DFT results

At the HSE06@PBE level, GaAl3Sb4 [I-42m] shows a theoretical direct band gap of 1.605 eV.
According to r²SCAN+rVV10, Zr$_{4}$P$_{3}$Te$_{2}$ [R3m] has a V/N of 22 Å³ per atom.